[DFT-r2SCAN] orthorhombic RhPd2Te2 (Ibam, no. 72): energy of formation = -0.38 eV/atom
[HSE12] orthorhombic AlFe2Zr2 (Immm, no. 71), -3% uniaxial strain along [100]: lowest optical phonon at the zone centre (negative if imaginary) = 126.6 cm⁻¹
[DFT-PBEsol] orthorhombic MoMg3N4 (Pmn21, no. 31): lowest optical phonon at the zone centre (negative if imaginary) = 142.3 cm⁻¹
[DFT-r2SCAN] (100)-oriented orthorhombic NiSrC2 surface (Amm2, no. 38), a half layer of Sr termination above NiC2: outer atoms move out from slab middle (Sr) = -0.26 Å
[DFT-r2SCAN] (001)-oriented perovskite TiCaO3 surface (Pnma, no. 62): surface energy = 1.13 J/m2
[DFT-r2SCAN] monoclinic Ga3Sc2Si2 (C2/m, no. 12): reflectance (450 nm) = 61 %, reflectance (550 nm) = 60 %, reflectance (633 nm) = 60 %, reflectance (650 nm) = 60 %
[PBEsol+DMFT] hexagonal Y2MgN (P63/mmc, no. 194), Ni(Mg), 1 in 8: largest lasting moment of a d shell in the paramagnet = 0.005 μB, largest instantaneous moment of a d shell = 0.454 μB
[HSE06+SOC] orthorhombic LiNaSe (Pnma, no. 62), holes: highest power factor over relaxation time (300 K) = 7.6 ×10¹⁰ W/(m K² s), highest power factor over relaxation time (600 K) = 20 ×10¹⁰ W/(m K² s), highest power factor over relaxation time (900 K) = 33 ×10¹⁰ W/(m K² s)
[DFT-r2SCAN] triclinic Ca4C3S (P1, no. 1): absorption of a small sphere in water (400 to 700 nm) = 12 μm²/μm³, absorption of a small sphere in water (700 to 1350 nm) = 5.7 μm²/μm³
[DFT-r2SCAN] tetragonal Al2In2Sr (I4/mmm, no. 139): unscreened plasma energy of free electrons = 4.47 eV, least unscreened plasma energy over polarisations = 2.43 eV, lowest plasmon = 11.79 eV, sunlight absorbed by an opaque piece = 40 %, daylight through a 10 nm film = 13 %, width of hyperbolic range = 0.37 eV
[DFT-r2SCAN] TbMnO3 (Pnma) (remark: 4f moments left out): net moment = 0.00 μB/atom
[mBEEF] trigonal SnIrLa (P31m, no. 157), In(Sn), 1 in 9 (remark: doubtful: it includes the strain energy of another functional's geometry): substitution energy = 0.46 eV
[DFT-r2SCAN] (102)-oriented tetragonal Cu4CaP3 surface (P4/mmm, no. 123), Cu termination above P: work function = 4.37 eV
[DFT-r2SCAN] monoclinic TiPN3 (C2/c, no. 15): electrons per atom (filled shells, Ti 3d) = 2.1, band centre from the valence band top (filled shells, Ti 3d) = -3.75 eV, electrons per atom (filled shells, P 3p) = 1.3, band centre from the valence band top (filled shells, P 3p) = -6.54 eV, electrons per atom (filled shells, N 2p) = 4.3, band centre from the valence band top (filled shells, N 2p) = -3.71 eV
[r2SCAN+rVV10] tetragonal Cs2SbBr5 (I4mm, no. 107): energy above hull = 27 meV/atom, cohesive energy = 2.88 eV/atom, density = 4.18 g/cm³, formation energy with spin-orbit coupling = -1.405 eV/atom; vs measured: Cs2SbBr5 (phase not stated): formation enthalpy = -264.5 kcal/mol (298 K)
[r2SCAN+rVV10 shifted to the HSE06 gap] orthorhombic KH2SCl (Pmma, no. 51): refractive index at 589 nm (along a) = 1.55, refractive index at 589 nm (along b) = 1.62, refractive index at 589 nm (along c) = 1.65